Computed values

rhombohedral CNI [R3m, no. 160] | HSE06+D3 | unit cell volume (hexagonal axes, Z = 3) 226.2 Å³
Nb3VO8 [C222] | PBEsol | cell volume (Z = 2) 269.4 Å³ | volume per atom 11.22 Å³
rhombohedral LaYAu4Tl2 [R-3m, no. 166] | r²SCAN | unit cell volume (hexagonal axes, 24 atoms) 552.0 Å³ | volume per atom 23.00 Å³
Sn3As2Se3S3 [P1] | HSE06 | unit cell volume (Z = 1) 300.6 Å³
cubic Hg4TeS3 [P-43m, no. 215] | PBEsol | cell volume V 221.3 Å³ | number of formula units Z 1 | volume per atom 27.66 Å³
YZr7 [Immm] | PBEsol | conventional cell volume (16 atoms) 374.4 Å³ | volume per atom 23.40 Å³
orthorhombic HgCl2 (mercuric chloride) [Pnma, no. 62] | r2SCAN-L | unit cell volume 338.6 Å³ | number of atoms in the cell 12
hexagonal Zr3PdAl3Si2 [P-62m, no. 189] | r²SCAN | unit cell volume 152.6 Å³ | number of atoms in the cell 9
InB5P6 [Amm2] | optB88-vdW | cell volume (Z = 2) 438.3 Å³
Mn3Fe9O16 [P21/m] | r2SCAN+U | cell volume (Z = 2) 616.6 Å³
Mg2NbSb3 [Cmcm] | r²SCAN | unit cell volume 592.4 Å³ | number of formula units Z 4 | volume per atom 24.68 Å³
Zr3Zn3N [Fd-3m] | r²SCAN | unit cell volume (112 atoms) 1763 Å³